DFT results

* Al2FeTi (F-43m, no. 216): r²SCAN elastic constant C11 145 GPa, elastic constant C12 92.0 GPa, elastic constant C44 109 GPa
* FeBa2O4 (P21/c, no. 14): r2SCAN+U elastic constant C11 101 GPa, elastic constant C12 42.1 GPa, elastic constant C13 44.1 GPa, elastic constant C22 135 GPa, elastic constant C23 50.5 GPa, elastic constant C33 96.8 GPa